Computed values

When Mg2Sc2Co in I4/mmm is calculated with PBEsol+DMFT, the Sommerfeld coefficient γ is 13.715 mJ/(mol K²). When Nb2Co4Si3 in P-3m1 is calculated with PBEsol+DMFT, the Sommerfeld coefficient γ is 19.431 mJ/(mol K²). We ran DFT (r2SCAN) on D03 Fe3Ga in Fm-3m and found that its energy above hull (E_hull) is 65 meV per atom, its cohesive energy is 4.27 eV atom⁻¹, its N(E_F) is 1.19 per eV per atom, its bare linear specific-heat coefficient γ_b is 11.20 mJ/(mol K²) and its crystallographic density D_x is 8.10 g/cm^3. We ran r2SCAN, harmonic on Mo2BC in Cmcm and found that its ratio of upper to lower edge energy of the lowest-energy phonon gap with the r2SCAN meta-GGA (taken as 1 if gapless) is 1.2, its zero-point energy (ZPE) calculated with r2SCAN is 72.6 meV per atom and its DFT (r2SCAN) vibrational entropy at T = 298 K is 70.0 J/(mol K). When LaCoB3O7 in Cmme is calculated with r2SCAN+U, the C_V,m at 50 K is 17 J/(mol K), the C_V,m at 100 K is 54 J/(mol K), the C_V,m at 200 K is 121 J/(mol K), the C_V,m at 298 K is 174 J/(mol K), the C_V,m at 600 K is 251 J/(mol K) and the C_V,m at 1000 K is 280 J/(mol K). When Ag4Cd3Al in P4/mmm is calculated with r2SCAN, harmonic, at constant volume, the isochoric heat capacity at 298 K from r2SCAN harmonic lattice dynamics is 194.4 J/(mol K). We ran r2SCAN+rVV10 on a-Hf18.6La14.5Si4.1O54.7N8.2 (remark: a learned potential made the glass) and found that its S_vib(300 K) is 2.65 k_B per atom and its ZPE is 64.9 meV per atom. When Y4RuPt in C2/c is calculated with DFT (r2SCAN), the energy above hull (E_hull) is 21 meV per atom, the cohesive energy is 5.39 eV atom⁻¹, the N(E_F) is 0.97 per eV per atom, the bare linear specific-heat coefficient γ_b is 13.68 mJ/(mol K²), the crystallographic density D_x is 7.04 g/cm^3 and the formation energy with SOC is -0.638 eV atom⁻¹.